Crystal	Method	Remark	Electron barrier from the lower sheet into the upper [eV]
1L-MoxW1−xTe2 (x = 0.5)/1L-In2Se3-oct	r2SCAN+rVV10 with HSE06 band edges	unreliable, as it has next to no gap	1.48
1L-HfSe2/1L-MoxW1−xTe2 (x = 0.25)	r2SCAN+rVV10 with HSE06 band edges	unreliable, as it has next to no gap	-1.05